When cubic Laves phase yttrium dialuminide is calculated with GGA-PBEsol, the volume of the conventional unit cell is 475.9 Å³ and the number of formula units Z is 8. We ran GGA-PBEsol on Hf<sub>4</sub>AlC<sub>2</sub>Te [P-6m2, no. 187] and found that its volume of the conventional unit cell (Z = 1) is 133.3 Å³ and its volume per atom is 16.66 Å³. When face-centered cubic niobium is calculated with GGA-PBEsol, the volume of the conventional unit cell (4 atoms) is 73.29 Å³ and the volume per atom is 18.32 Å³. We ran optB88-vdW on SnHfS<sub>4</sub> [R3m, no. 160] and found that its volume of the conventional unit cell (hexagonal axes, 18 atoms) is 404.1 Å³ and its volume per atom is 22.45 Å³. When Cu6InP3 [Pmm2] is calculated with r²SCAN+rVV10, the volume of the conventional unit cell is 305.4 Å³ and the number of atoms in the cell is 20. We ran r2SCAN meta-GGA on TiMoN<sub>2</sub> [Pnma, no. 62] and found that its volume of the conventional unit cell (Z = 4) is 154.4 Å³. We ran EAM (force field) on copper [Im-3m, no. 229] and found that its volume of the conventional unit cell (2 atoms) is 23.64 Å³ and its volume per atom is 11.82 Å³. We ran r2SCAN meta-GGA on orthorhombic perovskite SRO and found that its volume of the conventional unit cell is 241.6 Å³ and its number of atoms in the cell is 20. We ran SevenNet-l3i5 (machine-learned potential) on InTe [I4/mcm] and found that its volume of the conventional unit cell is 542.8 Å³, its number of atoms in the cell is 16 and its volume per atom is 33.93 Å³. When InGa<sub>2</sub>Sb<sub>3</sub> [P6<sub>3</sub>mc, no. 186] is calculated with DFT-LDA, the volume of the conventional unit cell (Z = 2) is 354.1 Å³. We ran r2SCAN meta-GGA on Sn3SiO8 [P3] and found that its volume of the conventional unit cell is 258.1 Å³, its number of atoms in the cell is 12 and its volume per atom is 21.51 Å³. When Na2NiSi17 [Imma] is calculated with HSE06 hybrid DFT, the volume of the conventional unit cell (Z = 4) is 1580 Å³. When Mg<sub>2</sub>GeS<sub>4</sub> [I-42m, no. 121] is calculated with r2SCAN meta-GGA, the volume of the conventional unit cell is 336.9 Å³ and the number of atoms in the cell is 14. We ran MACE-MPA-0 (machine-learned potential) on ordered W<sub>0.5</sub>Mo<sub>0.5</sub>O<sub>3</sub> [Fm-3m, no. 225] and found that its volume of the conventional unit cell (32 atoms) is 458.3 Å³. We ran r²SCAN+rVV10 on RbThIr<sub>3</sub>Ge<sub>3</sub> [P4/nmm, no. 129] and found that its volume of the conventional unit cell (Z = 2) is 368.3 Å³. When Na<sub>2</sub>Zn<sub>2</sub>CSe [P4mm, no. 99] is calculated with MACE-MPA-0 (machine-learned potential), the volume of the conventional unit cell (6 atoms) is 126.6 Å³.